Crystal & Symmetry & Functional & Result \\
\hline
Na2Co5Mo4O16Cl4 & P-1, triclinic & r2SCAN+U & m_e* (DOS) 4.3 m₀; effective density of states for electrons at T = 300 K 2.2e+20 per cm³; energy separation to the next conduction band of the same spin 0.01 eV; energy of the opposite-spin conduction band minimum above the CBM 0.10 eV; effective mass of holes 3.8 m₀; hole density-of-states effective mass 2.1 m₀ \\
Na4Rh3VS8 & R-3m & DFT (r2SCAN) & m_e* (DOS) 3.1 m₀; effective density of states for electrons at T = 300 K 1.4e+20 per cm³; energy separation to the next conduction band of the same spin 0.40 eV; effective mass of holes 5.2 m₀; hole density-of-states effective mass 7.9 m₀; N_v at 300 K 5.5e+20 per cm³ \\
Cu2NpSb2O4Se2 & C2/m, monoclinic & DFT (r2SCAN) & m_e* (DOS) 3.8 m₀; effective density of states for electrons at T = 300 K 1.9e+20 per cm³; energy separation to the next conduction band of the same spin 0.01 eV; energy of the opposite-spin conduction band minimum above the CBM 0.68 eV; effective mass of holes 1.6 m₀; hole density-of-states effective mass 3.1 m₀ \\
TiVO4 & C222_1, orthorhombic & r2SCAN+U & m_e* (DOS) 1.1 m₀; effective density of states for electrons at T = 300 K 2.8e+19 per cm³; energy separation to the next conduction band of the same spin 1.29 eV; energy of the opposite-spin conduction band minimum above the CBM 0.83 eV; effective mass of holes 1.3 m₀; hole density-of-states effective mass 0.97 m₀ \\
TlMgVO4 & F-43m, cubic & DFT (r2SCAN) & m_e* (DOS) 7.3 m₀; effective density of states for electrons at T = 300 K 4.9e+20 per cm³; CB1–CB2 separation 0.10 eV; effective mass of holes 2.7 m₀; hole density-of-states effective mass 13 m₀; N_v at 300 K 1.2e+21 per cm³ \\
Cs2TbYS4 & P-3m1 & r2SCAN+rVV10 & m_e* (DOS) 1.2 m₀; effective density of states for electrons at T = 300 K 3.2e+19 per cm³; CB1–CB2 separation 0.32 eV; effective mass of holes 1.3 m₀; hole density-of-states effective mass 3.2 m₀; N_v at 300 K 1.4e+20 per cm³ \\
Pr5C2Br9 & P2_1/c, monoclinic & r2SCAN+rVV10 & m_e* (DOS) 4.4 m₀; effective density of states for electrons at T = 300 K 2.3e+20 per cm³; CB1–CB2 separation 0.00 eV; effective mass of holes 8.7 m₀; hole density-of-states effective mass 7.4 m₀; N_v at 300 K 5.1e+20 per cm³ \\
CaPbCr2O8 & P-3m1, trigonal & DFT (r2SCAN) & m_e* (DOS) 3.3 m₀; effective density of states for electrons at T = 300 K 1.5e+20 per cm³; CB1–CB2 separation 0.00 eV; effective mass of holes 2.8 m₀; hole density-of-states effective mass 4.2 m₀; N_v at 300 K 2.1e+20 per cm³ \\